## Rb4SeS (space group R-3m)
r²SCAN+rVV10 results
E above hull: 4 meV per atom
atomization energy per atom: 2.76 eV per atom
density: 3.12 g/cm³

## SnBeSb2 (space group I-42d)
HSE06 + spin-orbit coupling results
relaxation-time-normalized electrical conductivity of the undoped crystal parallel to the a axis at 300 K: 0.00099 ×10¹⁸ per Ω m s
relaxation-time-normalized electrical conductivity of the undoped crystal parallel to the a axis at 600 K: 0.11 ×10¹⁸ per Ω m s
relaxation-time-normalized electrical conductivity of the undoped crystal parallel to the a axis at 900 K: 0.75 ×10¹⁸ per Ω m s
intrinsic c-axis conductivity per unit relaxation time (σ_c/τ) at T = 300 K: 0.00053 ×10¹⁸ per Ω m s
intrinsic c-axis conductivity per unit relaxation time (σ_c/τ) at T = 600 K: 0.061 ×10¹⁸ per Ω m s
intrinsic c-axis conductivity per unit relaxation time (σ_c/τ) at T = 900 K: 0.40 ×10¹⁸ per Ω m s

## MoV3N4 (space group P-6m2)
r2SCAN meta-GGA results
density: 7.12 g/cm³
energy relative to competing phases: 17 meV per atom
atomization energy per atom: 6.00 eV per atom
total density of states (TDOS) at E_F: 0.29 per eV per atom

## Mg2Y contact to InAlP2(110)
r2SCAN meta-GGA results
interface energy: -0.73 J/m²

## (101) ZrZnN2 surface (space group I4_1/amd)
r2SCAN meta-GGA results
E_surf: 1.18 J/m²

## InAs/In0.125Ga0.875As0.125Sb0.875 interface on InAs(110)
HSE06 + spin-orbit coupling results
conduction-band edge of In0.125Ga0.875As0.125Sb0.875 above that of InAs: 0.720 eV
valence-band edge of InAs above that of In0.125Ga0.875As0.125Sb0.875: -0.589 eV
calculated energy gap of InAs: 0.300 eV
calculated energy gap of In0.125Ga0.875As0.125Sb0.875: 0.430 eV

## AgPd4Co (space group P4/mmm)
r2SCAN meta-GGA results
log-log slope of magnetic moment versus volume: -0.47
B: 155 GPa

## Sn2Mg2Ba (space group P4/nmm)
r2SCAN meta-GGA results
V/N: 29.2 Å³/atom

## K3ReO2C4N4 (space group P-1)
r2SCAN meta-GGA results
second-order elastic constant C24: -5.9 GPa
second-order elastic constant C25: 4.2 GPa
second-order elastic constant C26: 3.7 GPa
second-order elastic constant C34: -4.4 GPa
second-order elastic constant C35: 1.0 GPa
second-order elastic constant C36: -0.1 GPa

## TiZrC2 (space group P-3m1)
HSE06 hybrid DFT results
DOS within ~0.4 eV of E_F: 0.111 states/eV per atom
G_H: 182.3 GPa
E_Hill: 440.4 GPa
second-order elastic constant C11: 493.2 GPa
second-order elastic constant C12: 129.2 GPa
second-order elastic constant C13: 131.7 GPa

## V3S5 (space group P1)
r2SCAN meta-GGA results
effective mass of holes at 35° to the ab-plane normal: 1.8 m0
hole effective mass at 7 degrees from the direction perpendicular to the bc plane: 3.2 m0
effective hole mass along a direction 29 degrees from the crystallographic b axis: 22 m0

## PdAsSe (space group P213)
r2SCAN meta-GGA results
second-order elastic constant C11: 170 GPa
second-order elastic constant C12: 71.7 GPa
second-order elastic constant C44: 33.8 GPa

## La6Ir2Se3S (space group C2/m)
r²SCAN+rVV10 results
ω_p: 2.05 eV
square root of the mean-square Fermi velocity: 2.77 ×10⁵ m/s
λ × ρ_0: 36.7 ×10⁻¹⁶ Ω m²
lowest plasma frequency ω_p: 1.48 eV
largest intraband plasma frequency: 2.36 eV
figure of merit ρλ along the optimal transport axis: 27.6 ×10⁻¹⁶ Ω m²

## Mg2RaAs2 (space group P-3m1)
r²SCAN+rVV10 results
closest Mg–As contact distance: 2.69 Å
closest Ra–As contact distance: 3.42 Å

## BiSb7Te12 (space group C2/m), antimony interstitial, Δμ at the growth limit of lowest defect ΔH_f
r²SCAN+rVV10 with HSE06 band edges results
remark: further charges may be stable
E_form (E_F at midgap): 1.88 eV

## Ca3PbS4 (space group Pmmm)
r²SCAN shifted to the HSE06 gap results
long-wavelength index of refraction: 2.47
ε_inf: 6.09
589 nm refractive index: 2.68
long-wavelength Δn: 0.204
refractive-index anisotropy at 589 nm: 0.396
V-number: 7.3

## Rh3NiTl2F12 (space group R-3m)
r2SCAN meta-GGA results
⟨μ_spin(Ni)⟩ including induced moments: 1 μB

## NiSc (space group Pm-3m)
r2SCAN meta-GGA results
PDOS(E_F) of scandium 3d orbitals per eV per atom of Sc: 0.53
PDOS(E_F) of nickel 3d orbitals per eV per atom of Ni: 0.45

## MgAg2GeS4 (space group Pmn2_1)
r²SCAN shifted to the HSE06 gap results
long-wavelength index of refraction: 2.34
ε_inf: 5.45
589 nm refractive index: 2.49
long-wavelength Δn: 0.084
refractive-index anisotropy at 589 nm: 0.073
direct optical absorption onset E_onset at 1 μm⁻¹: 2.42 eV

## RhNi2Cs2S4 (space group Fmmm)
HSE06 hybrid DFT results
calculated smallest direct gap: 1.37 eV

## 8H-ZnS (space group P6_3mc), at a temperature of 300 K
r2SCAN meta-GGA results
phonon frequency at 50% of cumulative κ_lat (grain size 100 nm): 74 1/cm
phonon frequency at 90% of cumulative κ_lat (grain size 100 nm): 142 1/cm

## Ni4Ir (space group Immm)
BLYP results
DOS within ~0.2 eV of E_F: 1.672 states/eV per atom
spin polarisation in the vicinity of the Fermi level: -25.15 %
largest atomic spin magnetic moment: 0.574 μB

## CaTi2In2Ga2 (space group Imm2)
r2SCAN meta-GGA results
density: 5.996 g/cm³
avg. NN distance r_NN: 2.837 Å
cell length a: 5.468 Å
length of lattice vector b: 7.176 Å
c-axis lattice parameter: 7.128 Å
Ga–neighbour distance averaged over the 11 closest atoms: 3.004 Å

## SnCaN2 (space group Pna2_1)
r2SCAN meta-GGA results
electron band mass: 0.30 m0